DFT results

Ba2UVO6 (space group R-3m)
functional: r2SCAN+U
net magnetization: 0.24 T

Ba2NCl (space group R-3m)
functional: r2SCAN+rVV10
single-crystal elastic constant C11: 71.3 GPa
single-crystal elastic constant C12: 31.7 GPa
single-crystal elastic constant C13: 33.9 GPa
single-crystal elastic constant C33: 85.3 GPa
single-crystal elastic constant C44: 26.5 GPa
single-crystal elastic constant C14: 9.6 GPa